Calculated properties

r²SCAN gives Ga$_3$Hf in I4/mmm, tetragonal an average imaginary part of the interband relative permittivity (800–2500 nm) of 29.